With r²SCAN+rVV10, we obtain for Mg2Ga4O2S5Cl2 (0001) in P-3m1 (against: water) a surface ionization energy (IE) calculated with a semilocal XC functional of 8.58 eV and a surface electron affinity (semilocal DFT) of 7.51 eV.